Simulation summary

Formula; Space group; Theory; Result
Li2 N1 P1 Pu1; I4/mcm; r2SCAN shifted to the HSE06 gap; "n(E ⊥ c) at 589 nm 3.12; refractive index n in the crystallographic c direction at λ = 589 nm 3.52"
barium gold silicide (Ba3Au4Si4); C2/m; r²SCAN; "elastic constant C11 114 GPa; elastic constant C12 51.8 GPa; elastic constant C13 48.8 GPa; elastic constant C22 120 GPa; elastic constant C23 47.8 GPa; elastic constant C33 79.1 GPa"
CF on WSi2N4; -; HSE06 with r2SCAN's spin-orbit shift; "theoretical band gap of WSi2N4 2.73 eV; theoretical band gap of CF 4.91 eV"
strontium scandium arsenide (SrScAs); P4/nmm; vdW-DF3-opt2; cell volume per atom 28 A^3/atom